LiPr2IrO6 (P21/c) by DFT-r2SCAN (remark: 4f levels left out; 4f moments left out) → ∂E_g/∂p -3.7 meV/GPa, theoretical bandgap volume deformation potential α_V 0.41 eV, theoretical change in the smallest direct energy gap per unit volumetric strain 0.41 eV, logarithmic derivative of the magnetic moment with respect to volume 0.23, bulk modulus 113 GPa
Al10Ba3GeO20 (C2/m, #12) by DFT-r2SCAN → ∂E_g/∂p 48.6 meV/GPa, theoretical bandgap volume deformation potential α_V -6.59 eV, theoretical change in the smallest direct energy gap per unit volumetric strain -6.10 eV, bulk modulus 136 GPa